When MgCr4O8 [R-3m] is calculated with r²SCAN+U, the net magnetization is 0.16 Bohr magnetons per atom.
We ran r²SCAN+U on monoclinic MgFeAs2O7 [P21/c, no. 14] and found that its convex hull distance ΔE_hull is 7 meV/atom and its crystallographic density Dx is 4.21 g cm⁻³.
When monoclinic Co3Ni [C2/m, no. 12] is calculated with r²SCAN, the stiffness matrix element C44 is 118 GPa, the stiffness matrix element C55 is 92.4 GPa, the stiffness matrix element C66 is 52.9 GPa, the stiffness matrix element C15 is 31.8 GPa, the stiffness matrix element C25 is 42.1 GPa and the stiffness matrix element C35 is -66.9 GPa.
We ran r²SCAN with spin–orbit coupling on triclinic C9H13N5O3 [P-1, no. 2] and found that its energy separation of the spin-split valence bands is 0.00 meV, its spin-splitting parameter α of the valence band is 0.00 eV Å, its conduction band spin-splitting energy is 0.00 meV and its SOC-induced spin-splitting parameter α (conduction band) is 0.00 eV Å.
We ran r²SCAN on orthorhombic YRhPtAu [Pmmm, no. 47] (remark: metallic, and in good metals electrons carry most of the heat) and found that its K/μ is 2.36, its P-wave velocity VP is 4.27 km s⁻¹, its shear sound velocity is 2.22 km s⁻¹, its mean acoustic wave velocity is 2.48 km s⁻¹, its T_Debye is 285 K and its κ_min is 0.72 W m⁻¹ K⁻¹.
When W3Fe2Si3 [P63/mcm] is calculated with r²SCAN, the enthalpy of formation is -0.21 eV/atom.
When triclinic C28H40O2 [P-1, no. 2] is calculated with r²SCAN+rVV10, the stiffness matrix element C44 is 8.6 GPa, the stiffness matrix element C55 is 4.4 GPa, the stiffness matrix element C66 is 11.9 GPa, the stiffness matrix element C14 is -1.1 GPa, the stiffness matrix element C15 is -0.7 GPa and the stiffness matrix element C16 is 5.6 GPa.
When mobile holes (h⁺) in monoclinic Rb6AlSb3 [P21/m, no. 11] is calculated with r²SCAN with spin–orbit coupling (remark: The undoped crystal's own electrons and holes change the coefficient by 10 μV/K or more up to 10¹⁸ per cm³ at 600 K and up to 10¹⁹ at 900 K, and the second set's often at heavier doping and lower temperature too. Those values, of which some even have their sign reversed, hang on the gap, and on giving electrons and holes the same relaxation time. r2SCAN usually makes a gap too narrow. HSE06 gives these bands a gap of 0.89 eV), the thermopower at 600 K for a doping level of 1e+18 cm⁻³ is 610 uV/K, the thermopower at 600 K for a doping level of 1e+19 cm⁻³ is 426 uV/K, the thermopower at 600 K for a doping level of 1e+20 cm⁻³ is 230 uV/K and the thermopower at 600 K for a doping level of 1e+21 cm⁻³ is 46 uV/K.
We ran HSE06 on tetragonal Sr2MgZnSb2F2 [P-4m2, no. 115] and found that its computed bandgap energy is 1.63 eV.
We ran r²SCAN on monoclinic ordered Ag2Ga2.5Al0.5 [P2/m, no. 10] and found that its (ρλ)_max (worst transport axis) is 18.2 ×10⁻¹⁶ Ω m².
When rhombohedral RbCo2RhCl8 [R-3, no. 148] is calculated with r²SCAN+U+rVV10, the average Bader volume of Rb is 28.5 Å3, the average Bader volume of Co is 12.7 Å3, the average Bader volume of Rh is 13.2 Å3 and the average Bader volume of Cl is 27.2 Å3.
We ran r²SCAN on amorphous 68.9SnO2–13Al2O3–18.1GeO2 (mol%) (remark: a learned potential made the glass) and found that its DC dielectric constant is 13.898.
We ran r²SCAN+rVV10 on Ba3O [Cmme] and found that its average Ba Bader charge is 0.49 e and its average O Bader charge is -1.46 e.
We ran PET-OMAD-S (machine-learned potential) on tetragonal YSc2Au3 [P4/mmm, no. 123] and found that its enthalpy of formation is -0.84 eV/atom.
When Cu2Au3Zn3 [P-62m] is calculated with r²SCAN, the σ_abs/V for a small spherical nanoparticle in water at λ = 400–700 nm is 22 μm²/μm³ and the σ_abs/V for a small spherical nanoparticle in water at λ = 700–1350 nm is 3.2 μm²/μm³.
We ran r²SCAN+rVV10 with HSE06 band edges on Cmce Bi2TeO6(010) on top of P2/c Lu2WO6(100) and found that its valence band lineup (Bi2TeO6 measured from Lu2WO6) is 1.20 eV and its conduction band lineup (Bi2TeO6 measured from Lu2WO6) is -0.58 eV.
We ran r²SCAN on rhombohedral KYHf2N4 [R-3m, no. 166] and found that its modulus of elasticity in shear is 87 GPa and its Young's modulus E is 218 GPa.
When tetragonal Cu4CrSe4 [I-42m, no. 121] (at 300 kelvin) is calculated with r²SCAN, the upper cut-off frequency enclosing 50% of the integrated spectral thermal conductivity κ(ω) for 100 nm grains is 37 cm-1 and the upper cut-off frequency enclosing 90% of the integrated spectral thermal conductivity κ(ω) for 100 nm grains is 76 cm-1.
When hexagonal YTh2B6C3 [P6/mmm, no. 191] is calculated with r²SCAN, the electric field gradient (EFG) Vzz at yttrium nuclei is -2.45 ×10²¹ V/m², the asymmetry parameter of the electric field gradient at Y is 0.00, the electric field gradient (EFG) Vzz at thorium nuclei is -16.6 ×10²¹ V/m², the asymmetry parameter of the electric field gradient at Th is 0.00, the magnitude of CQ(Th) is 1250 MHz and the highest ν_NQR(Th) is 375 MHz.
When monoclinic RbBiP2S6 [P21, no. 4] is calculated with r²SCAN+rVV10 shifted to the HSE06 gap, the zero-frequency electronic refractive index is 2.49, the electronic contribution to the dielectric constant is 6.20, the real refractive index (589 nm) is 2.67, the static electronic birefringence is 0.056, the optical anisotropy Δn (589 nm) is 0.062 and the Abbe number Vd is 11.
When the (110) surface of Zn2InPN4 [Pmn21] (ending in In over N, from the bulk band edges) is calculated with HSE06, the surface electron affinity (EA) is 2.52 eV.
We ran r²SCAN on rhombohedral Sc4Pt2ZnGa [R-3m, no. 166] and found that its mean imaginary part of the interband dielectric function from 800 to 2500 nm is 30.
We ran r²SCAN with spin–orbit coupling on monoclinic AgTeO3 [P21/m, no. 11] and found that its intrinsic carrier concentration at 900 K is 1.6e+16 cm^-3.
We ran r²SCAN on ferroelectric lithium metaniobate [R3c, no. 161] (at a pressure of 3 GPa) and found that its computed direct gap Eg,dir is 4.107 eV. In the lab, LiNbO3 (R3c) at ambient pressure shows a smallest direct gap of 4.3 eV (single crystal, 298 K, direct transition).